formula, space group, method, result
Be7SiN6, Pmm2, "r2SCAN, harmonic, at constant volume", harmonic heat capacity at 298 K by r2SCAN 175 J/(mol K)
Ac2Mg6Si3, P-62m, r²SCAN, energy above hull 0.0 meV/atom; cohesive energy 3.22 eV/atom; states at Fermi level 0.12 per eV per atom; unenhanced Sommerfeld coefficient 3.2 mJ/(mol K²); density 4.26 g/cm³; formation energy with spin-orbit coupling -0.367 eV/atom